Computed values

crystal & space group & case & functional & density of states N(E) averaged over approximately E_F ± 0.2 eV [states/eV per atom] \\
\hline
CoAl3 & Cmcm, no. 63 & constrained to the AgAl3 lattice & PBEsol & 0.562 \\
ScPt3Al2 & P63/mmc & (10-10) surface, 7.4 Å film & HSE06 & 0.575 \\